Calculated properties

Calculations on hexagonal nickel germanide NiGe in P6<sub>3</sub>/mmc with PET-OMat-S (machine-learned potential) yield a conventional cell volume of 56.59 Å³ and a number of formula units Z of 2.

Calculations on orthorhombic K<sub>6</sub>Cl<sub>5</sub>Br in Cmmm with PET-OMAD-S (machine-learned potential) yield a conventional cell volume (Z = 2) of 644.4 Å³ and a volume per atom of 26.85 Å³.

Calculations on orthorhombic La-Zr-Cu compound La<sub>2</sub>ZrCu in Cmmm with r2SCAN meta-GGA yield a conventional cell volume (Z = 4) of 440.3 Å³ and a volume per atom of 27.52 Å³.

Calculations on vacancy-ordered double perovskite Rb<sub>2</sub>PtBr<sub>6</sub> in Fm-3m with r2SCAN+rVV10 yield a conventional cell volume (36 atoms) of 1108 Å³.

With SevenNet-0 (machine-learned potential), we obtain for rhombohedral RbNa<sub>2</sub>Au<sub>3</sub>BiSb in R3m a conventional cell volume (hexagonal axes, Z = 3) of 683.9 Å³ and a volume per atom of 28.50 Å³.

Calculations on tetragonal Sb<sub>2</sub>O<sub>3</sub> in P-42<sub>1</sub>c with PET-OMat-S+D3(BJ) (machine-learned potential) yield a conventional cell volume (20 atoms) of 306.7 Å³.

Calculations on rhombohedral La-Pa-Zn compound LaPa<sub>2</sub>Zn<sub>9</sub> in R-3m with r2SCAN meta-GGA yield a conventional cell volume (hexagonal axes) of 651.6 Å³ and a number of atoms in the cell of 36.

With r2SCAN meta-GGA, we obtain for rhombohedral indium gallium aluminum phosphide In<sub>2</sub>GaAl<sub>2</sub>P<sub>5</sub> in R3m a conventional cell volume (hexagonal axes) of 674.6 Å³ and a number of formula units Z of 3.